Simulation summary

When SnSTe (space group P21/c) is calculated with r²SCAN+D3(BJ), the conventional cell volume is 400.5 Å³ and the number of formula units Z is 4.
We ran r²SCAN+rVV10 on GeSbSe (space group C2/m) and found that its conventional cell volume is 340.4 Å³ and its number of atoms in the cell is 12.